Calculations on I4/mmm TiAl3(112) on Cmcm BaPdS2(010) with r²SCAN+rVV10 yield a shortest interatomic distance across the interface of 2.32 Å and an interface dipole of 1.09 eV.

With r²SCAN+rVV10, we obtain for F-43m InP(100) on P-4m2 InGaP2(001) [zincblende (100)], fit 4 a shortest interatomic distance across the interface of 2.38 Å.

Calculations on a LaMg(100)/monoclinic HfO2(111) junction with r²SCAN+rVV10 yield a shortest interatomic distance across the interface of 2.27 Å and an interface dipole of -0.85 eV.

Calculations on Pnma PtGe(101) on R-3c Al2O3(01-12) with r²SCAN+rVV10 yield a shortest interatomic distance across the interface of 1.96 Å and an interface dipole of 0.67 eV.

With r²SCAN+rVV10, we obtain for a PrHg(110)/CaSc2O4(100) junction a shortest interatomic distance across the interface of 2.40 Å and an interface dipole of 2.15 eV.

With r²SCAN+rVV10, we obtain for Im-3m Ta(110) on C2/c SrSiO3(11-1) a shortest interatomic distance across the interface of 2.04 Å and an interface dipole of 1.73 eV.

Calculations on a LiTl(110)/AlN(11-20) junction with r²SCAN+rVV10 yield a shortest interatomic distance across the interface of 1.94 Å and an interface dipole of -0.402 eV.

With r²SCAN+rVV10, we obtain for Fm-3m TiN(100) on I4/mmm Pr2O2Te(103) a shortest interatomic distance across the interface of 2.02 Å and an interface dipole of -0.0893 eV.

Calculations on a ZnO(11-20)/Cu3VS4(100) junction with r²SCAN+rVV10 yield a shortest interatomic distance across the interface of 1.88 Å.

Calculations on a Ni2Si(001)/Cu2ZnSiTe4(001) junction with r²SCAN+rVV10 yield a shortest interatomic distance across the interface of 2.38 Å and an interface dipole of 0.39 eV.

With r²SCAN+rVV10, we obtain for a Be(10-10)/triclinic HfZrO4(101) [baddeleyite (-101)] junction a shortest interatomic distance across the interface of 1.62 Å and an interface dipole of 1.30 eV.

With r²SCAN+rVV10, we obtain for a ZrNi3(10-10)/ZnGeN2(100) junction a shortest interatomic distance across the interface of 2.05 Å and an interface dipole of -1.20 eV.

With r²SCAN+rVV10, we obtain for a hexagonal NbN(10-10)/Lu2O3(110) junction a shortest interatomic distance across the interface of 1.87 Å and an interface dipole of 3.04 eV.

With r²SCAN+rVV10, we obtain for a Mo2GaC(0001)/BAs(110) junction a shortest interatomic distance across the interface of 2.22 Å and an interface dipole of -0.26 eV.

With r²SCAN+rVV10, we obtain for a Pd3Sn(110)/ZnGeAs2(110) junction a shortest interatomic distance across the interface of 2.37 Å and an interface dipole of -0.446 eV.

Calculations on a Ta(110)/BaNiO3(11-20) junction with r²SCAN+rVV10 yield a shortest interatomic distance across the interface of 2.06 Å and an interface dipole of 0.66 eV.